According to r2SCAN meta-GGA, Sr5Al9 in R-3m, No. 166 has a rms displacement at 298 K (Sr, c) of 0.110 Å, a rms displacement at 298 K (Sr, perpendicular to c) of 0.099 Å, a rms displacement at 298 K (Al, c) of 0.098 Å and a rms displacement at 298 K (Al, perpendicular to c) of 0.100 Å.
At the r2SCAN meta-GGA level, lithium orthogermanate in Cmcm, No. 63 shows a rms displacement at 298 K (Li, a) of 0.101 Å, a rms displacement at 298 K (Li, b) of 0.100 Å, a rms displacement at 298 K (Li, c) of 0.103 Å, a rms displacement at 298 K (Ge, a) of 0.062 Å, a rms displacement at 298 K (Ge, b) of 0.066 Å and a rms displacement at 298 K (Ge, c) of 0.064 Å.
According to r2SCAN+U, MnAlIrO6 in P-31c, No. 163 has a rms displacement at 298 K (O, c) of 0.069 Å and a rms displacement at 298 K (O, perpendicular to c) of 0.066 Å.
At the r2SCAN meta-GGA level, RbAuH4 in C2/c, No. 15 shows a rms displacement at 298 K (H, a) of 0.229 Å, a rms displacement at 298 K (H, b) of 0.259 Å and a rms displacement at 298 K (H, c) of 0.311 Å.